First-principles data

* GaAl(H$_2$S)BrCl$_5$·H$_2$O (space group P$\bar{1}$): the Bethe-Salpeter equation (on r²SCAN's bands) BSE binding energy of the lowest singlet exciton 1.784 eV, singlet–triplet energy gap ΔE$_{ST}$ 357.1 meV, oscillator strength of the first bright exciton along its strongest polarization direction 0.3 per nm³, total oscillator strength f$_{tot}$ of the first bright exciton 0.10 per nm³, energy spacing from the lowest singlet exciton (S$_1$) to the first nondark one 5 meV, first bright exciton energy above S$_1$ 5 meV
* LiCe$_5$S$_8$ (space group I$\bar{4}$): r2SCAN total magnetic moment per atom 0.36 μ_B/atom
* β-trilithium antimonide: PBEsol (remark: without LO-TO splitting) highest phonon wavenumber at q = 0 (without LO–TO splitting) 343 cm⁻¹
* barium tritelluride (BaTe$_3$) (space group P$\bar{4}$2$_1$m): r2SCAN Fröhlich polaron binding energy E$_p$ (hole) 19 meV, Fröhlich polaron binding energy E$_p$ (electron) 14 meV
* Sc$_4$Hf$_6$RuC$_8$ (space group P2/m): r2SCAN formation energy from the elements -0.84 eV atom⁻¹
* Ti$_3$Cu$_3$N (space group Fd$\bar{3}$m): r2SCAN C11 306 GPa, C12 113 GPa, C44 74.4 GPa
* C$_{15}$H$_{16}$N$_2$ (space group P$\bar{1}$): r²SCAN+rVV10 shear modulus G 5.0 GPa, Young's modulus 13.2 GPa, negative ratio of transverse to axial strain 0.31, volumetric mass density 1.28 g/cm³, bulk modulus B 11.1 GPa, A^U 2.0
* PtFe$_6$Ni$_7$ (space group P4/mmm), at 3 GPa: r2SCAN total magnetic moment per atom 1.58 μ_B/atom
* MgIn$_5$Sn$_4$ (space group P4/mmm): r2SCAN 5s-projected electron count per In site in the occupied bands 1.4, band center ε_5s − E$_F$ of occupied In states -4.65 eV, 5p-projected electron count per In site in the occupied bands 1.9, band center ε_5p − E$_F$ of occupied In states -3.73 eV, 5s-projected electron count per Sn site in the occupied bands 1.6, band center ε_5s − E$_F$ of occupied Sn states -6.55 eV
* NiGaAl$_4$ (space group I4$_1$/amd): r2SCAN (remark: metallic, and in good metals electrons carry most of the heat) Pugh's ratio B/G 1.59, longitudinal elastic wave velocity (v$_l$) 6.81 km/s, speed of sound (transverse waves) 3.98 km/s, mean sound velocity v$_m$ 4.42 km/s, Debye temperature 518 K, minimum lattice thermal conductivity κ$_{min}$ 1.3 W/m-K
* NaSbO2F2 (space group P21/c): r2SCAN electron band mass 0.61 m_0
* CdRh$_2$O$_4$ (space group Fd$\bar{3}$m): r2SCAN pressure derivative of the highest mode frequency 4.8 cm-1/GPa, Grüneisen parameter γ$_i$ of the highest-wavenumber mode 1.47, lowest mode gamma of vibrations at 50 cm-1 or higher -0.27, B$_0$ 189 GPa
* MgLaNS (space group R3m): PBEsol lowest optical-branch frequency at the BZ center (negative for an imaginary mode) 115.4 cm⁻¹, average high-frequency dielectric constant 7.350, long-wavelength refractive index n$_∞$ averaged over polarisation directions 2.711, optical anisotropy Δn (n$_e$ − n$_o$) -0.164
* germanium disulphide (GeS$_2$) (space group P4$_2$/nmc), substitutional Ti impurity at the Ge site (Ti$_\text{Ge}$), 1 in 8: HSE06+D3 theoretical largest E$_g$ near the Fermi energy 1.596 eV, theoretical E$_{gap}$ (HOMO-LUMO) 1.596 eV [experiment: undoped GeS2 (amorphous): optical gap = 3.15 eV]
* CaMn4Al8 (space group I4/mmm): PBEsol total magnetic moment per atom 0.00 μ_B/atom
* Mg2Pd2Zn3 (space group C2/m): r2SCAN V/N 15.2 A^3/atom